DFT results

- Ga2Mn3Zn [P4/mmm]: r2SCAN meta-GGA elastic constant (C11) 156 GPa, elastic constant (C12) 36.6 GPa, elastic constant (C13) 76.4 GPa, elastic constant (C33) 120 GPa, elastic constant (C44) 81.6 GPa, elastic constant (C66) 70.4 GPa
- K3MnCrO8 [R3m], interstitial Mn, in equilibrium with the phases into which the crystal would decompose: r2SCAN with HSE06 band edges (remark: further charges may be stable) formation energy with Fermi level at valence band top (charge +3) 1.93 eV, formation energy with Fermi level at valence band top (charge +1) 1.96 eV
- NdRhSi2 [Cmcm]: r2SCAN meta-GGA interband ε2 (3 eV) 11, interband ε2 (5 eV) 8.3
- B3LaNiO7 [Cmme], (001) facet, terminated by half a layer of B over 2 B and 5 O, from the bulk band edges: HSE06 hybrid DFT surface ionization energy 8.0 eV
- C2MoW [Pmm2]: r2SCAN meta-GGA elastic constant (C44) 229 GPa, elastic constant (C55) 289 GPa, elastic constant (C66) 290 GPa
- KO8Os2Tl [C2/m]: r2SCAN meta-GGA distance to the next valence band of its spin 2.58 eV
- ZrIrPtCu [Pmmm]: r2SCAN meta-GGA interband ε2 (3 eV) 29, interband ε2 (5 eV) 9.3
- B-type O3Sc2 [C2/m]: r2SCAN meta-GGA electron Frohlich coupling 3.70, electron polaron binding 305 meV, hole Frohlich coupling 3.19, hole polaron binding 261 meV
- CuHgNaSSe3Si [P1]: DFT (PBEsol) lowest optical phonon at the zone centre (negative if imaginary) 31.61 cm⁻¹
- F6GaIn2Tl [R-3]: r2SCAN meta-GGA electrons per atom (filled shells, F 2p) 5.6, band centre from the valence band top (filled shells, F 2p) -4.39 eV
- BrClI2N4Zr4 [Aem2]: HSE06+D3 energy relative to the Fmm2 order -8.567 meV/atom
- HfP6Sr3Th2 [C2/m]: r2SCAN+rVV10 energy above hull 30 meV/atom, cohesive energy 5.40 eV/atom, density 5.84 g/cm³, formation energy with spin-orbit coupling -1.524 eV/atom
- GeF3 [P42/mcm]: r2SCAN+SOC valence spin splitting 0.00 meV, valence spin splitting coefficient α 0.00 eV Å, conduction spin splitting 0.00 meV, conduction spin splitting coefficient α 0.00 eV Å
- Mn0.75Fe0.25SiO3 [P2_1/c], random mixed crystal: r2SCAN+U volume 11 Å³/atom
- interface between amorphous Nd0.9Hf0.1O1.55 and GaN: r2SCAN with hybrid band edges (remark: a learned potential made the glass; 4f levels left out) hole barrier 0.306 eV
- Mg3HgS4 [Pmn21]: r2SCAN meta-GGA band gap's slope at 300 K -0.79 meV/K, band gap's zero point shift -198 meV, band gap's shift at 300 K -334 meV, band gap's change from 0 to 300 K -136 meV, mean electronic permittivity 4.50
- HgGa4Sb4Se [R3m]: r2SCAN+rVV10 bulk modulus 55 GPa
- Ba2BiO6 [Fm-3m]: DFT (PBEsol) lowest optical phonon at the zone centre (negative if imaginary) 95.47 cm⁻¹
- Cu3Sn (100) [Pmmn]/Be2C (111) [Fm-3m] interface: r2SCAN+rVV10 shortest distance across 2.17 Å, interface dipole 1.28 eV
- columbite-type Nb2NiO6: r2SCAN+U energy above hull 0.0 meV/atom, density 5.61 g/cm³
- C15H12N2O2 [Cc]: r2SCAN+rVV10 electrons per atom (filled shells, N 2p) 3.5, band centre from the valence band top (filled shells, N 2p) -3.39 eV
- Ca6MoO8 [Fm-3m], (111) facet: r2SCAN meta-GGA surface energy 1.3 J/m2
- C22H36MnN6O12 [P-1]: r2SCAN+rVV10 hole mass (along b) 11 m_e
- Ir6Sc5Zr [Immm]: r2SCAN meta-GGA unscreened plasma energy of free electrons 5.09 eV, least unscreened plasma energy over polarisations 3.17 eV, lowest plasmon 12.80 eV, plasmonic quality −ε1/ε2 at 633 nm 0.46, sunlight absorbed by an opaque piece 41 %, daylight through a 10 nm film 40 %